{"formula": "Ba2Co(SeO3)2Cl2", "sg": "Pnnm, orthorhombic", "xc": "HSE06", "calculated Eg [eV]": 4.85}